DFT results

* Ti4FeRu3Al8 (space group P-43m): AM05 cell volume V 222.6 Å³, number of formula units Z 1
* Pt4YSrSi4 (space group P4mm): DFT (r2SCAN) volume of the conventional unit cell 177.3 Å³, number of atoms in the cell 10, volume per atom 17.73 Å³
* TaNbO5 (space group I4mm): PW91 cell volume 268.4 Å³, number of atoms in the cell 14
* L21 SnTiRu2: DFT (PBE) conventional cell volume (Z = 4) 249.4 Å³, volume per atom 15.59 Å³
* LiCdH2 (space group P4/mmm): DFT (PBEsol) unit cell volume (4 atoms) 46.08 Å³
* alpha-tin: DFT (PBEsol) unit cell volume 278.8 Å³, number of atoms in the cell 8
* zinc germanium nitride (space group P-4m2): HSEsol cell volume 44.12 Å³, number of atoms in the cell 4
* Ba5Ta4O14 (space group C2/m): DFT (r2SCAN) cell volume V (Z = 2) 695.1 Å³
* W2S3Te (space group P3m1): rev-vdW-DF2 unit cell volume (6 atoms) 117.6 Å³
* Ba2GdReO6 (space group Fm-3m): PBE+U cell volume V 617.6 Å³, number of formula units Z 4
* Rb2B2P2O9 (space group P-1): DFT (r2SCAN) volume of the unit cell (Z = 1) 195.3 Å³
* Lu2S2Te (space group P-3m1): PET-OMat-S (machine-learned potential) cell volume 126.6 Å³, number of formula units Z 1
* InNi4Sb (space group Cmcm): r²SCAN+rVV10 unit cell volume (24 atoms) 332.9 Å³
* ReNbZr2S8 (space group Imm2): HSE06+D3(BJ) unit-cell volume (24 atoms) 455.5 Å³, volume per atom 18.98 Å³
* Ru2NdSiC (space group Cmcm): DFT (PBE) unit-cell volume 315.2 Å³, number of atoms in the cell 20
* GeSi5 (space group I-4m2): vdW-DF3-opt2 unit-cell volume 248.4 Å³, number of atoms in the cell 12